{"compound": "Ca-Pd-Ag compound Ca4PdAg3", "space_group": "No. 123", "method": "r2SCAN meta-GGA", "bulk modulus B [GPa]": 44}
{"compound": "La-Ag-Ga-Al compound LaAgGa2Al", "space_group": "No. 119", "method": "DFT (PBEsol)", "bulk modulus B [GPa]": 87}
{"compound": "La2Zn3Ga4Al", "space_group": "P-4m2", "method": "r2SCAN meta-GGA", "bulk modulus B [GPa]": 80}
{"compound": "Ag3Ge2Si3P6", "space_group": "No. 217", "method": "r2SCAN meta-GGA", "bulk modulus B [GPa]": 80}
{"compound": "Ge3Si5", "space_group": "Pmma", "method": "r²SCAN+rVV10", "bulk modulus B [GPa]": 89}
{"compound": "calcium rhodium arsenide CaRhAs", "space_group": "No. 139", "method": "r2SCAN meta-GGA", "bulk modulus B [GPa]": 81}
{"compound": "A7 P", "space_group": "R-3m", "experiment": "bulk modulus = 46 GPa (rhombohedral, powder, high-pressure phase, extrapolated to zero pressure, diamond anvil XRD)", "method": "r²SCAN+rVV10", "bulk modulus B [GPa]": 68}
{"compound": "NiAuIn4", "space_group": "P4/mmm", "method": "DFT (PBEsol)", "bulk modulus B [GPa]": 86}
{"compound": "strontium nickel phosphide SrNi5P2", "space_group": "No. 12", "method": "r2SCAN meta-GGA", "bulk modulus B [GPa]": 125}
{"compound": "ordered Zr0.5Ti0.5Ta5", "space_group": "No. 12", "method": "r2SCAN meta-GGA", "bulk modulus B [GPa]": 179}
{"compound": "monoclinic RbTaO3", "method": "r2SCAN meta-GGA", "bulk modulus B [GPa]": 76}
{"compound": "w-BN", "space_group": "No. 186", "experiment": "bulk modulus = 400 GPa (wurtzite, 300 K)", "method": "r2SCAN meta-GGA", "bulk modulus B [GPa]": 392}
{"compound": "Pd5Se8", "space_group": "F-43m", "method": "r2SCAN meta-GGA", "bulk modulus B [GPa]": 62}
{"compound": "LaW2Si2C", "space_group": "No. 123", "method": "HSE06 hybrid DFT", "bulk modulus B [GPa]": 195}
{"compound": "Cu2HgGeTeSe3", "space_group": "No. 8", "method": "r²SCAN+rVV10", "bulk modulus B [GPa]": 63}
{"compound": "nickel rhodium telluride Ni2RhTe6", "space_group": "No. 162", "method": "r²SCAN+rVV10", "bulk modulus B [GPa]": 53}